{"formula": "tetragonal InPd15Y4", "sg": "#123", "xc": "r2SCAN meta-GGA", "Pd–In nearest-neighbor distance [Å]": 2.81, "nearest-neighbour Pd–Pd distance [Å]": 2.81, "Y–Pd nearest-neighbor distance [Å]": 2.89}